First-principles data

| Compound | Space group | System | Functional | Remark | Result | expt. |
|---|---|---|---|---|---|---|
| Se76Ge12Sb12 glass | - | - | a learned potential | - | dens. 4.405 g/cm3; number density n 31.831 atoms/nm³ | - |
| trigonal BaMg2Sb2(0001) on tetragonal Sm2O2Te(103), coincidence cell 2 | - | - | r2SCAN+rVV10 with HSE06 band edges | 4f levels left out | valence band discontinuity ΔEv (positive if higher in BaMg2Sb2) 0.558 eV; conduction band discontinuity ΔEc (positive if higher in BaMg2Sb2) -0.301 eV | - |
| orthorhombic N6 Sr1 | #70 | - | r2SCAN | - | lowest zone-center optical phonon frequency (negative if imaginary) 56.98 1/cm; mean clamped-ion dielectric constant 2.839; direction-averaged n(0) 1.685 | - |
| rhombohedral ordered Sc0.75Al0.25N | #166 | (0001) biaxial strain, ε = -1% | PBEsol | - | computed direct band gap 1.346 eV | - |
| tetragonal ordered Mg0.375Hg0.375Zn0.25O | #99 | - | optB88-vdW+U | - | N(E) within ~0.4 eV of EF 0.075 states/eV per atom | - |
| tetragonal Ba1 Bi1 Sn1 Zn2 | #129 | - | r2SCAN+rVV10 | metallic, and in good metals electrons carry most of the heat | Pugh's ductility index (B/G) 1.92; longitudinal wave velocity 3.41 km/s; transverse acoustic velocity 1.89 km/s; average acoustic velocity 2.11 km/s; θ_Debye 210 K; minimal lattice thermal conductivity (k_min) 0.45 W/m·K | - |
| cubic Ag1 La1 Mg1 Y1 | #216 | - | r2SCAN | - | volume per atom 27.7 Å3/atom | - |
| CoNiCuGa | F-43m | - | r2SCAN | - | Im ε_inter at ħω = 3 eV 7.6; Im ε_inter at ħω = 5 eV 7.5 | - |
| hexagonal Cs3 F3 Mo2 O6 | #194 | - | r2SCAN | - | rms thermal displacement of Cs atoms parallel to c at 298 K 0.162 Å; root mean square atomic displacement (Cs, ⊥ c, 298 K) 0.139 Å; rms thermal displacement of Mo atoms parallel to c at 298 K 0.110 Å; root mean square atomic displacement (Mo, ⊥ c, 298 K) 0.119 Å; rms thermal displacement of O atoms parallel to c at 298 K 0.144 Å; root mean square atomic displacement (O, ⊥ c, 298 K) 0.151 Å | - |
| orthorhombic Al6 As5 P1 | #21 | (001) biaxial strain, ε = +0.75% | GFN1-xTB (tight binding) | - | volume per atom 21.7 Å3/atom | - |
| rhombohedral Cu1 Pd2 Si4 | #166 | - | r2SCAN | metallic, and in good metals electrons carry most of the heat | Pugh's ductility index (B/G) 3.81; longitudinal wave velocity 5.61 km/s; transverse acoustic velocity 2.48 km/s; average acoustic velocity 2.79 km/s; θ_Debye 336 K; minimal lattice thermal conductivity (k_min) 0.96 W/m·K | - |
| orthorhombic Cr2 O3 | #71 | ↑↑ spin arrangement | HISS | - | maximum site-projected spin moment 2.454 μ_B | Cr2 O3 (corundum, R-3c): ordered moment 2.76 μB (for Cr, extrapolated to 0 K) |
| orthorhombic Ag6 Sc1 Y3 | #38 | - | r2SCAN | - | computed energy band gap 0.00 eV | - |
| monoclinic C1 Cl2 N2 Pb2 | #12 | - | r2SCAN | - | electron band mass 0.68 mₑ | - |
| cubic Sn1 Sr2 | #225 | Mössbauer hyperfine parameters of 119Sn | r2SCAN | - | chemical isomer shift of tin relative to SnO2 or CaSnO3 1.78 mm/s; ΔEQ(Sn) 0.00 mm/s | - |
| orthorhombic In7 Pd5 Sr1 | #44 | - | r2SCAN | - | Sr 4d PDOS at EF (states/eV/Sr atom) 0.43; Pd 4d PDOS at EF (states/eV/Pd atom) 0.31; In 5s PDOS at EF (states/eV/In atom) 0.066; In 5p PDOS at EF (states/eV/In atom) 0.42 | - |